Task: estimate the r²SCAN+SOC result for α-tungsten disilicide (remark: The undoped crystal's own electrons and holes change the coefficient by 10 μV/K or more up to 10²⁰ per cm³ at 300 K, up to 10²¹ at 600 K and up to 10²¹ at 900 K, and the second set's often at heavier doping and lower temperature too. Those values, of which some even have their sign reversed, hang on the overlap, and on giving electrons and holes the same relaxation time. HSE06 gives these bands no gap).
Answer: relaxation-time-normalized electrical conductivity of the undoped crystal at 300 K 140 ×10¹⁸ per Ω m s, relaxation-time-normalized electrical conductivity of the undoped crystal at 600 K 140 ×10¹⁸ per Ω m s and relaxation-time-normalized electrical conductivity of the undoped crystal at 900 K 140 ×10¹⁸ per Ω m s

Q: What does HSE06+SOC give for Y$_3$WB$_7$ (space group Cmcm)?
A: The undoped conductivity σ along lattice vector c divided by scattering time τ at 300 K is 34 ×10¹⁸ per Ω m s, the undoped conductivity σ along lattice vector c divided by scattering time τ at 600 K is 41 ×10¹⁸ per Ω m s and the undoped conductivity σ along lattice vector c divided by scattering time τ at 900 K is 49 ×10¹⁸ per Ω m s.

Task: estimate the HSE06+SOC result for InGeSe (space group R$\bar{3}$m).
Answer: relaxation-time-normalized electrical conductivity of the undoped crystal at 600 K 0.0025 ×10¹⁸ per Ω m s and relaxation-time-normalized electrical conductivity of the undoped crystal at 900 K 0.045 ×10¹⁸ per Ω m s

Q: What does r²SCAN+SOC give for RuAsTe (space group P21/c) (remark: The undoped crystal's own electrons and holes change the coefficient by 10 μV/K or more up to 10¹⁹ per cm³ at 900 K, and the second set's often at heavier doping and lower temperature too. Those values hang on the gap, and on giving electrons and holes the same relaxation time. r2SCAN usually makes a gap too narrow. HSE06 gives these bands a gap of 1.60 eV)?
A: The largest principal value of the undoped σ/τ tensor at 600 K is 0.00046 ×10¹⁸ per Ω m s, the largest principal value of the undoped σ/τ tensor at 900 K is 0.029 ×10¹⁸ per Ω m s, the second-highest principal conductivity over scattering time at 600 K without doping is 0.00036 ×10¹⁸ per Ω m s, the second-highest principal conductivity over scattering time at 900 K without doping is 0.022 ×10¹⁸ per Ω m s, the electrical conductivity divided by relaxation time (undoped, third-best conducting axis, 600 K) is 0.00020 ×10¹⁸ per Ω m s and the electrical conductivity divided by relaxation time (undoped, third-best conducting axis, 900 K) is 0.014 ×10¹⁸ per Ω m s.

Task: estimate the HSE06+SOC result for AgIn$_5$Se$_8$ (space group P$\bar{4}$2m).
Answer: intrinsic electrical conductivity in the a direction divided by the relaxation time at 900 K 0.0084 ×10¹⁸ per Ω m s and undoped conductivity σ along lattice vector c divided by scattering time τ at 900 K 0.0064 ×10¹⁸ per Ω m s

Task: estimate the r²SCAN+SOC result for Cu$_3$VTe$_3$Se (space group R3m) (remark: The undoped crystal's own electrons and holes change the coefficient by 10 μV/K or more up to 10¹⁸ per cm³ at 600 K and up to 10¹⁹ at 900 K, and the second set's often at heavier doping and lower temperature too. Those values hang on the gap, and on giving electrons and holes the same relaxation time. r2SCAN usually makes a gap too narrow. HSE06 gives these bands a gap of 1.03 eV).
Answer: intrinsic electrical conductivity in the a direction divided by the relaxation time at 600 K 0.030 ×10¹⁸ per Ω m s, intrinsic electrical conductivity in the a direction divided by the relaxation time at 900 K 0.37 ×10¹⁸ per Ω m s, undoped conductivity σ along lattice vector c divided by scattering time τ at 600 K 0.022 ×10¹⁸ per Ω m s and undoped conductivity σ along lattice vector c divided by scattering time τ at 900 K 0.30 ×10¹⁸ per Ω m s

Q: What does HSE06+SOC give for La$_3$BiTe$_3$ (space group R$\bar{3}$)?
A: The relaxation-time-normalized electrical conductivity of the undoped crystal at 300 K is 0.00013 ×10¹⁸ per Ω m s, the relaxation-time-normalized electrical conductivity of the undoped crystal at 600 K is 0.043 ×10¹⁸ per Ω m s and the relaxation-time-normalized electrical conductivity of the undoped crystal at 900 K is 0.37 ×10¹⁸ per Ω m s.

Task: estimate the r²SCAN+SOC result for Ag$_4$SnP$_{10}$ (space group R3m) (remark: The undoped crystal's own electrons and holes change the coefficient by 10 μV/K or more up to 10²⁰ per cm³ at 300 K, up to 10²⁰ at 600 K and up to 10²⁰ at 900 K, and the second set's often at heavier doping and lower temperature too. Those values, of which some even have their sign reversed, hang on the overlap, and on giving electrons and holes the same relaxation time. r2SCAN can close a real gap. HSE06 gives these bands no gap).
Answer: intrinsic electrical conductivity in the a direction divided by the relaxation time at 300 K 9.2 ×10¹⁸ per Ω m s, intrinsic electrical conductivity in the a direction divided by the relaxation time at 600 K 10 ×10¹⁸ per Ω m s, intrinsic electrical conductivity in the a direction divided by the relaxation time at 900 K 12 ×10¹⁸ per Ω m s, undoped conductivity σ along lattice vector c divided by scattering time τ at 300 K 6.7 ×10¹⁸ per Ω m s, undoped conductivity σ along lattice vector c divided by scattering time τ at 600 K 7.5 ×10¹⁸ per Ω m s and undoped conductivity σ along lattice vector c divided by scattering time τ at 900 K 8.7 ×10¹⁸ per Ω m s

Q: What does r²SCAN+SOC give for YbZnSn (space group P63mc) (remark: The undoped crystal's own electrons and holes change the coefficient by 10 μV/K or more up to 10²¹ per cm³ at 300 K, up to 10²¹ at 600 K and up to 10²¹ at 900 K, and the second set's often at heavier doping and lower temperature too. Those values, of which some even have their sign reversed, hang on the overlap, and on giving electrons and holes the same relaxation time. r2SCAN can close a real gap)?
A: The relaxation-time-normalized electrical conductivity of the undoped crystal at 300 K is 80 ×10¹⁸ per Ω m s, the relaxation-time-normalized electrical conductivity of the undoped crystal at 600 K is 130 ×10¹⁸ per Ω m s and the relaxation-time-normalized electrical conductivity of the undoped crystal at 900 K is 170 ×10¹⁸ per Ω m s.

Task: estimate the HSE06+SOC result for cadmium indium selenide (space group I$\bar{4}$2m).
Answer: intrinsic electrical conductivity in the a direction divided by the relaxation time at 900 K 0.00029 ×10¹⁸ per Ω m s and undoped conductivity σ along lattice vector c divided by scattering time τ at 900 K 0.00026 ×10¹⁸ per Ω m s

Q: What does r²SCAN+SOC give for ZnPdPt2O6 (space group Cmmm) (remark: The undoped crystal's own electrons and holes change the coefficient by 10 μV/K or more up to 10¹⁹ per cm³ at 900 K, and the second set's often at heavier doping and lower temperature too. Those values hang on the gap, and on giving electrons and holes the same relaxation time. r2SCAN usually makes a gap too narrow. HSE06 gives these bands a gap of 2.18 eV)?
A: The relaxation-time-normalized electrical conductivity of the undoped crystal at 600 K is 0.00097 ×10¹⁸ per Ω m s and the relaxation-time-normalized electrical conductivity of the undoped crystal at 900 K is 0.042 ×10¹⁸ per Ω m s.

Task: estimate the HSE06+SOC result for Ba$_2$ZrTaS$_6$ (space group P2$_1$/c).
Answer: largest principal value of the undoped σ/τ tensor at 300 K 220 ×10¹⁸ per Ω m s, largest principal value of the undoped σ/τ tensor at 600 K 220 ×10¹⁸ per Ω m s, largest principal value of the undoped σ/τ tensor at 900 K 220 ×10¹⁸ per Ω m s, second-highest principal conductivity over scattering time at 300 K without doping 220 ×10¹⁸ per Ω m s, second-highest principal conductivity over scattering time at 600 K without doping 220 ×10¹⁸ per Ω m s and second-highest principal conductivity over scattering time at 900 K without doping 210 ×10¹⁸ per Ω m s

Q: What does r²SCAN+SOC give for MgSiAsP (space group Cc)?
A: The relaxation-time-normalized electrical conductivity of the undoped crystal at 900 K is 0.00042 ×10¹⁸ per Ω m s.

Task: estimate the r²SCAN+SOC result for LaCuSe$_2$ (space group P2$_1$/c).
Answer: relaxation-time-normalized electrical conductivity of the undoped crystal at 600 K 4.1e-05 ×10¹⁸ per Ω m s and relaxation-time-normalized electrical conductivity of the undoped crystal at 900 K 0.0033 ×10¹⁸ per Ω m s

Q: What does r²SCAN+SOC give for Hg3SeS2 (space group Cc) (remark: The undoped crystal's own electrons and holes change the coefficient by 10 μV/K or more up to 10¹⁹ per cm³ at 300 K, up to 10²⁰ at 600 K and up to 10²⁰ at 900 K, and the second set's often at heavier doping and lower temperature too. Those values, of which some even have their sign reversed, hang on the overlap, and on giving electrons and holes the same relaxation time. r2SCAN can close a real gap)?
A: The relaxation-time-normalized electrical conductivity of the undoped crystal at 300 K is 0.90 ×10¹⁸ per Ω m s, the relaxation-time-normalized electrical conductivity of the undoped crystal at 600 K is 2.3 ×10¹⁸ per Ω m s and the relaxation-time-normalized electrical conductivity of the undoped crystal at 900 K is 4.0 ×10¹⁸ per Ω m s.

Q: What does r²SCAN+SOC give for rhodium diarsenide (space group P2$_1$/c) (remark: The undoped crystal's own electrons and holes change the coefficient by 10 μV/K or more up to 10¹⁹ per cm³ at 600 K and up to 10²⁰ at 900 K, and the second set's often at heavier doping and lower temperature too. Those values hang on the gap, and on giving electrons and holes the same relaxation time. r2SCAN usually makes a gap too narrow. HSE06 gives these bands a gap of 0.68 eV)?
A: The largest principal value of the undoped σ/τ tensor at 300 K is 0.0013 ×10¹⁸ per Ω m s, the largest principal value of the undoped σ/τ tensor at 600 K is 0.26 ×10¹⁸ per Ω m s, the largest principal value of the undoped σ/τ tensor at 900 K is 2.1 ×10¹⁸ per Ω m s, the second-highest principal conductivity over scattering time at 300 K without doping is 0.00082 ×10¹⁸ per Ω m s, the second-highest principal conductivity over scattering time at 600 K without doping is 0.17 ×10¹⁸ per Ω m s and the second-highest principal conductivity over scattering time at 900 K without doping is 1.5 ×10¹⁸ per Ω m s.

Task: estimate the HSE06+SOC result for BeSiSb$_2$ (space group I$\bar{4}$2d).
Answer: intrinsic electrical conductivity in the a direction divided by the relaxation time at 600 K 0.0040 ×10¹⁸ per Ω m s, intrinsic electrical conductivity in the a direction divided by the relaxation time at 900 K 0.080 ×10¹⁸ per Ω m s, undoped conductivity σ along lattice vector c divided by scattering time τ at 600 K 0.0033 ×10¹⁸ per Ω m s and undoped conductivity σ along lattice vector c divided by scattering time τ at 900 K 0.068 ×10¹⁸ per Ω m s

Task: estimate the HSE06+SOC result for PtGe$_2$Te$_2$Se$_2$ (space group C2/m).
Answer: largest principal value of the undoped σ/τ tensor at 300 K 0.0011 ×10¹⁸ per Ω m s, largest principal value of the undoped σ/τ tensor at 600 K 0.14 ×10¹⁸ per Ω m s, largest principal value of the undoped σ/τ tensor at 900 K 0.95 ×10¹⁸ per Ω m s, second-highest principal conductivity over scattering time at 300 K without doping 0.00080 ×10¹⁸ per Ω m s, second-highest principal conductivity over scattering time at 600 K without doping 0.10 ×10¹⁸ per Ω m s and second-highest principal conductivity over scattering time at 900 K without doping 0.75 ×10¹⁸ per Ω m s

Q: What does r²SCAN+SOC give for Cu2ZnSnS4 (space group Pmn21) (remark: The undoped crystal's own electrons and holes change the coefficient by 10 μV/K or more up to 10¹⁹ per cm³ at 600 K and up to 10²⁰ at 900 K, and the second set's often at heavier doping and lower temperature too. Those values, of which some even have their sign reversed, hang on the gap, and on giving electrons and holes the same relaxation time. r2SCAN usually makes a gap too narrow. HSE06 gives these bands a gap of 1.22 eV)?
A: The undoped conductivity σ along lattice vector c divided by scattering time τ at 300 K is 0.00079 ×10¹⁸ per Ω m s, the undoped conductivity σ along lattice vector c divided by scattering time τ at 600 K is 0.099 ×10¹⁸ per Ω m s and the undoped conductivity σ along lattice vector c divided by scattering time τ at 900 K is 0.60 ×10¹⁸ per Ω m s.

Q: What does HSE06+SOC give for CsCl-type ruthenium monosilicide?
A: The relaxation-time-normalized electrical conductivity of the undoped crystal at 300 K is 740 ×10¹⁸ per Ω m s, the relaxation-time-normalized electrical conductivity of the undoped crystal at 600 K is 730 ×10¹⁸ per Ω m s and the relaxation-time-normalized electrical conductivity of the undoped crystal at 900 K is 730 ×10¹⁸ per Ω m s.

Task: estimate the r²SCAN+SOC result for MgSnTe2 (space group R-3m) (remark: The undoped crystal's own electrons and holes change the coefficient by 10 μV/K or more up to 10¹⁹ per cm³ at 300 K, up to 10²⁰ at 600 K and up to 10²⁰ at 900 K, and the second set's often at heavier doping and lower temperature too. Those values, of which some even have their sign reversed, hang on the overlap, and on giving electrons and holes the same relaxation time. r2SCAN can close a real gap. HSE06 gives these bands no gap).
Answer: intrinsic electrical conductivity in the a direction divided by the relaxation time at 300 K 5.1 ×10¹⁸ per Ω m s, intrinsic electrical conductivity in the a direction divided by the relaxation time at 600 K 7.8 ×10¹⁸ per Ω m s, intrinsic electrical conductivity in the a direction divided by the relaxation time at 900 K 12 ×10¹⁸ per Ω m s, undoped conductivity σ along lattice vector c divided by scattering time τ at 300 K 6.1 ×10¹⁸ per Ω m s, undoped conductivity σ along lattice vector c divided by scattering time τ at 600 K 9.3 ×10¹⁸ per Ω m s and undoped conductivity σ along lattice vector c divided by scattering time τ at 900 K 14 ×10¹⁸ per Ω m s

Q: What does r²SCAN+SOC give for BeCdSi$_2$As$_4$ (space group I$\bar{4}$)?
A: The intrinsic electrical conductivity in the a direction divided by the relaxation time at 900 K is 0.0024 ×10¹⁸ per Ω m s and the undoped conductivity σ along lattice vector c divided by scattering time τ at 900 K is 0.0022 ×10¹⁸ per Ω m s.

Task: estimate the r²SCAN+SOC result for indium(III) oxide (space group Pnma) (remark: The undoped crystal's own electrons and holes change the coefficient by 10 μV/K or more up to 10¹⁸ per cm³ at 600 K and up to 10¹⁹ at 900 K, and the second set's often at heavier doping and lower temperature too. Those values, of which some even have their sign reversed, hang on the gap, and on giving electrons and holes the same relaxation time. r2SCAN usually makes a gap too narrow. HSE06 gives these bands a gap of 1.68 eV).
Answer: intrinsic electrical conductivity in the a direction divided by the relaxation time at 600 K 0.0025 ×10¹⁸ per Ω m s, intrinsic electrical conductivity in the a direction divided by the relaxation time at 900 K 0.092 ×10¹⁸ per Ω m s, intrinsic b-axis conductivity normalised by the relaxation time τ at 600 K 0.0022 ×10¹⁸ per Ω m s, intrinsic b-axis conductivity normalised by the relaxation time τ at 900 K 0.083 ×10¹⁸ per Ω m s, undoped conductivity σ along lattice vector c divided by scattering time τ at 600 K 0.0021 ×10¹⁸ per Ω m s and undoped conductivity σ along lattice vector c divided by scattering time τ at 900 K 0.078 ×10¹⁸ per Ω m s

Q: What does r²SCAN+SOC give for Sr$_3$SnSe$_4$ (space group Pmm2) (remark: The undoped crystal's own electrons and holes change the coefficient by 10 μV/K or more up to 10¹⁸ per cm³ at 900 K, and the second set's often at heavier doping and lower temperature too. Those values hang on the gap, and on giving electrons and holes the same relaxation time. r2SCAN usually makes a gap too narrow. HSE06 gives these bands a gap of 0.98 eV)?
A: The relaxation-time-normalized electrical conductivity of the undoped crystal at 600 K is 0.0018 ×10¹⁸ per Ω m s and the relaxation-time-normalized electrical conductivity of the undoped crystal at 900 K is 0.042 ×10¹⁸ per Ω m s.